Simulation summary

Bi3ScO6 in R-3
functional: DFT-r2SCAN
net spin moment: 0.00 Bohr magnetons per atom

MgTaN2 in I4_1/amd
functional: DFT-r2SCAN
net spin moment: 0.00 Bohr magnetons per atom

Bi2ZrTiO7 in P1
functional: r²SCANh
net spin moment: 0.00 Bohr magnetons per atom

orthorhombic indium(II) sulfide
functional: HSEsol
net spin moment: 0.00 Bohr magnetons per atom